First-principles data

According to HSE06, CaZnO₂ (space group Pna2₁, orthorhombic) has a calculated bandgap energy of 3.84 eV.
According to HSE06, Cu₂SiSe₃ (space group Cc, monoclinic) has a calculated bandgap energy of 1.52 eV.
At the HSEsol level, ZrMo₄(100) surface (space group I4/m, tetragonal) (10.7 Å film) shows a calculated bandgap energy of 0.00 eV.
Experiment gives Mg0.5Zn0.5O (alloy) a band gap of 4.5 eV (film). According to HSE06, ordered Mg₀.₅Zn₀.₅O (space group P-3m1, trigonal) (at 20 GPa) has a calculated bandgap energy of 4.31 eV.